Formula  Symmetry  System  Theory  Remark  Result
Mn2Si  Pnma  -  r²SCAN  -  field gradient Vzz (Si) 3.18 ×10²¹ V/m²; field gradient's asymmetry (Si) 0.02
Sm₂Ru₅Ga₉  I4/mmm  -  r²SCAN  metallic, and in good metals electrons carry most of the heat  bulk over shear modulus 1.75; longitudinal sound speed 5.32 km/s; transverse sound speed 3.03 km/s; mean sound speed 3.37 km/s; Debye temperature 398 K; minimum lattice thermal conductivity 1.0 W/(m K)
cubic perovskite cesium lead fluoride  -  conduction electrons  r²SCAN with spin–orbit coupling  -  highest power factor over relaxation time (300 K) 2.5 ×10¹⁰ W/(m K² s); highest power factor over relaxation time (600 K) 6.8 ×10¹⁰ W/(m K² s); highest power factor over relaxation time (900 K) 12 ×10¹⁰ W/(m K² s)
P6222 NbSi2(10-10) on P-43m Cu3VSe4(110)  -  -  r²SCAN+rVV10  this method failed a lab check: work of separation  work of separation 1.66 J/m²
CrMn₂Zn  Fm3̄m  -  r²SCAN with spin–orbit coupling  -  spin magnetisation 0.84 T
CuGa₂  I4/mcm  -  r²SCAN  -  unscreened plasma energy of free electrons 9.45 eV; least unscreened plasma energy over polarisations 9.34 eV; lowest plasmon 14.38 eV; plasmonic quality −ε1/ε2 at 633 nm 0.55; sunlight absorbed by an opaque piece 19 %; daylight through a 10 nm film 10 %
BaNiN  P4/mmm  -  r²SCAN  -  interband ε2 (3 eV) 5.0; interband ε2 (5 eV) 3.5
Sr2YAgTe4  P2/m  -  r²SCAN  without LO-TO splitting  highest zone-center phonon frequency 170 cm⁻¹